Simulation summary

LaMn2C2 (space group I4/mmm) | r2SCAN (remark: metallic, and in good metals electrons carry most of the heat) | B/G: 1.92 | longitudinal wave velocity: 5.91 km/s | vt: 3.28 km/s | Debye velocity: 3.65 km/s | Debye temperature (ΘD): 463 K | minimum lattice thermal conductivity: 1.3 W m⁻¹ K⁻¹
triclinic Gd2W2O9 (space group P-1, no. 2) | r2SCAN | B/G: 2.10 | longitudinal wave velocity: 4.83 km/s | vt: 2.61 km/s | Debye velocity: 2.91 km/s | Debye temperature (ΘD): 372 K | minimum lattice thermal conductivity: 1.0 W m⁻¹ K⁻¹
hexagonal Cr2As (space group P-62m, no. 189) | r2SCAN (remark: metallic, and in good metals electrons carry most of the heat) | B/G: 1.73 | longitudinal wave velocity: 4.98 km/s | vt: 2.84 km/s | Debye velocity: 3.16 km/s | Debye temperature (ΘD): 379 K | minimum lattice thermal conductivity: 0.96 W m⁻¹ K⁻¹
hexagonal Mg3Pt3CuZn2 (space group P-62m, no. 189) | r2SCAN (remark: metallic, and in good metals electrons carry most of the heat) | B/G: 2.50 | longitudinal wave velocity: 4.43 km/s | vt: 2.26 km/s | Debye velocity: 2.54 km/s | Debye temperature (ΘD): 308 K | minimum lattice thermal conductivity: 0.83 W m⁻¹ K⁻¹
monoclinic Sr2CaTaO6 (space group P21/c, no. 14) | r2SCAN | B/G: 2.08 | longitudinal wave velocity: 5.79 km/s | vt: 3.13 km/s | Debye velocity: 3.50 km/s | Debye temperature (ΘD): 429 K | minimum lattice thermal conductivity: 1.1 W m⁻¹ K⁻¹
monoclinic LiGaSeS (space group Cc, no. 9) | r2SCAN | B/G: 2.01 | longitudinal wave velocity: 4.50 km/s | vt: 2.46 km/s | Debye velocity: 2.74 km/s | Debye temperature (ΘD): 293 K | minimum lattice thermal conductivity: 0.68 W m⁻¹ K⁻¹
orthorhombic AgP3O9 (space group C2221, no. 20) | r2SCAN | B/G: 1.98 | longitudinal wave velocity: 5.27 km/s | vt: 2.89 km/s | Debye velocity: 3.22 km/s | Debye temperature (ΘD): 416 K | minimum lattice thermal conductivity: 1.2 W m⁻¹ K⁻¹
triclinic Ba2Te2S5 (space group P-1, no. 2) | r2SCAN+rVV10 | B/G: 2.61 | longitudinal wave velocity: 3.11 km/s | vt: 1.57 km/s | Debye velocity: 1.76 km/s | Debye temperature (ΘD): 168 K | minimum lattice thermal conductivity: 0.36 W m⁻¹ K⁻¹